Simulation summary

Calculations on Br₅LaSr (space group P2₁/m) with r²SCAN+rVV10 yield a hole effective mass at 10° from the a* axis of 1.4 m_e, a b-axis hole mass m_h,b of 11 m_e and a m* of holes at 10° from the c-axis of 12 m_e.
Calculations on BaGaBO3F2 (space group P63/m) (on the lattice of BaAlBO3F2) with HSE03 yield a calculated minimum direct energy gap of 7.433 eV.
With r²SCAN with HSE06 band edges, we obtain for Nb replacing Zr in zirconium orthogermanate (space group I4₁/a) a number of unpaired electrons (q = +1) of 0.00 and a number of unpaired electrons (q = 0) of 1.
With r²SCAN+SOC, we obtain for Ge₃SSe₂ (space group C2/m) (remark: The undoped crystal's own electrons and holes change the coefficient by 10 μV/K or more up to 10¹⁸ per cm³ at 300 K, up to 10¹⁹ at 600 K and up to 10¹⁹ at 900 K, and the second set's often at heavier doping and lower temperature too. Those values hang on the overlap, and on giving electrons and holes the same relaxation time. r2SCAN can close a real gap. HSE06 gives these bands a gap of 0.15 eV) an intrinsic Seebeck coefficient at 300 K with DOS scattering of 82 μV K⁻¹, an intrinsic Seebeck coefficient at 600 K with DOS scattering of 71 μV K⁻¹ and an intrinsic Seebeck coefficient at 900 K with DOS scattering of 62 μV K⁻¹.
With r2SCAN, we obtain for Ga₂Rh₂Y (space group I4/mmm) (remark: metallic, and in good metals electrons carry most of the heat) a ratio of bulk to shear moduli (K/G) of 2.80, a longitudinal sound velocity of 4.84 km s⁻¹, a shear-wave speed c_s of 2.38 km s⁻¹, a v_m of 2.67 km s⁻¹, a Θ_D of 306 K and a theoretical minimum κ_L of 0.79 W m⁻¹ K⁻¹.
With HSE06, we obtain for Mo3Rh (space group Pm-3n) a density of states N(E) averaged over approximately E_F ± 0.2 eV of 1.016 states/eV per atom, a Voigt–Reuss–Hill shear modulus of 109.5 GPa, a polycrystalline Young's modulus (Hill) of 291.8 GPa, an elastic stiffness coefficient c11 of 538.3 GPa, an elastic stiffness coefficient c12 of 165.5 GPa and an elastic stiffness coefficient c44 of 75.54 GPa.
Calculations on Cs2PuBr2Cl4 (space group I4/mmm) with r²SCAN+U yield a formation energy of -2.13 eV/atom.
With PBEsol, we obtain for InZnZr₂ (space group I4/mmm) a mean atomic volume of 19.6 Å3/atom.
With PBEsol, we obtain for KO₂Rb (space group Imm2) a lowest optical-branch frequency at the BZ center (negative for an imaginary mode) of 114.0 cm-1, an isotropic average of the lattice thermal conductivity tensor at 300 K of 2.109 W m⁻¹ K⁻¹ and an average κ_L at 300 K (isotopically pure) of 2.112 W m⁻¹ K⁻¹.
With r2SCAN, we obtain for AsPd₃ (space group I-4) a Fermi-level DOS projected onto Pd 4d orbitals (per eV per Pd atom) of 0.30, a Fermi-level DOS projected onto As 4s orbitals (per eV per As atom) of 0.067 and a Fermi-level DOS projected onto As 4p orbitals (per eV per As atom) of 0.39.
Calculations on Cs₃F₉Rh₂ (space group P6₃/mmc) with r2SCAN yield a formation energy of -2.40 eV/atom.
Calculations on TiTa6Mo5 (space group Cmmm) with r2SCAN yield a V_zz at the Ti nucleus of 0.32 ×10²¹ V/m², a η_Q(Ti) of 0.34, a magnitude of the Ti quadrupole coupling constant of 1.90 MHz and a highest ν_NQR(Ti) of 0.402 MHz.